Computed values

Compound, Symmetry, Case, Functional, "Mean lattice thermal conductivity at 300 K by the Boltzmann equation in r2SCAN, with one element's mass changed [W/(m K)]", "Lattice thermal conductivity in its best direction at 300 K by the Boltzmann equation in r2SCAN, with one element's mass changed [W/(m K)]", "Lattice thermal conductivity in its worst direction at 300 K by the Boltzmann equation in r2SCAN, with one element's mass changed [W/(m K)]", "Ratio of the best direction's lattice thermal conductivity to the worst's at 300 K by the Boltzmann equation in r2SCAN, with one element's mass changed", "Mean lattice thermal conductivity with one isotope of each element at 300 K by the Boltzmann equation in r2SCAN, with one element's mass changed [W/(m K)]", "Mean width of the phonons, as a share of their frequency, at 300 K by the Boltzmann equation in r2SCAN, with one element's mass changed [%]"
cubic CdTe, -, "temperature: 300, mass of: Te, mass: 209.0", "Boltzmann equation in r²SCAN, with Te's mass set to 209", 6.57, 6.57, 6.57, 1.00, 6.70, 1.90
Ag2BeSnS4, I-4, "temperature: 300, grain: 20, mass of: Be, mass: 112.0", "Boltzmann equation in r²SCAN, with Be's mass set to 112", 1.21, 1.26, 1.12, 1.12, 1.22, 2.92